DFT results

CsZnSnBr5 (C2/c) | r2SCAN+rVV10 | main component V_zz of the EFG tensor at Cs: 6.39 ×10²¹ V/m² | EFG asymmetry parameter η at the Cs site: 0.45 | Cs quadrupolar coupling magnitude: 0.530 MHz | max. NQR freq. (Cs): 0.111 MHz | main component V_zz of the EFG tensor at Zn: -1.35 ×10²¹ V/m² | EFG asymmetry parameter η at the Zn site: 0.03
orthorhombic AlGa2Hf2 (Fdd2) | r²SCAN | main component V_zz of the EFG tensor at Hf: -7.20 ×10²¹ V/m² | EFG asymmetry parameter η at the Hf site: 0.80 | Hf quadrupolar coupling magnitude: 587 MHz | max. NQR freq. (Hf): 117 MHz | main component V_zz of the EFG tensor at Ga: 6.89 ×10²¹ V/m² | EFG asymmetry parameter η at the Ga site: 0.52
monoclinic Cu2Mg2Sr (C2/m) | r²SCAN | main component V_zz of the EFG tensor at Sr: -4.87 ×10²¹ V/m² | EFG asymmetry parameter η at the Sr site: 0.85 | Sr quadrupolar coupling magnitude: 35.9 MHz | max. NQR freq. (Sr): 5.63 MHz | main component V_zz of the EFG tensor at Mg: -1.22 ×10²¹ V/m² | EFG asymmetry parameter η at the Mg site: 0.06
rhombohedral HfTl2I6 (R-3) | r2SCAN+rVV10 | main component V_zz of the EFG tensor at I: 17.1 ×10²¹ V/m² | EFG asymmetry parameter η at the I site: 0.08 | I quadrupolar coupling magnitude: 284 MHz | max. NQR freq. (I): 85.1 MHz
monoclinic PaMn2Na3Te6 (C2/m) | r2SCAN+rVV10 | main component V_zz of the EFG tensor at Mn: 0.148 ×10²¹ V/m² | EFG asymmetry parameter η at the Mn site: 0.47 | Mn quadrupolar coupling magnitude: 1.18 MHz | max. NQR freq. (Mn): 0.340 MHz
monoclinic Ir3Rh4Fe2 (C2/m) | r²SCAN | main component V_zz of the EFG tensor at Fe: -0.32 ×10²¹ V/m²
cubic V4TaHf (F-43m) | r²SCAN | main component V_zz of the EFG tensor at Hf: 0.00 ×10²¹ V/m² | main component V_zz of the EFG tensor at Ta: 0.00 ×10²¹ V/m² | main component V_zz of the EFG tensor at V: 2.25 ×10²¹ V/m² | EFG asymmetry parameter η at the V site: 0.00 | V quadrupolar coupling magnitude: 2.83 MHz | max. NQR freq. (V): 0.606 MHz
monoclinic NH7ZnP2O8 (P21/c) | r2SCAN+rVV10 | main component V_zz of the EFG tensor at N: -0.33 ×10²¹ V/m² | EFG asymmetry parameter η at the N site: 0.25 | N quadrupolar coupling magnitude: 0.162 MHz | max. NQR freq. (N): 0.131 MHz | main component V_zz of the EFG tensor at Zn: 3.34 ×10²¹ V/m² | EFG asymmetry parameter η at the Zn site: 0.57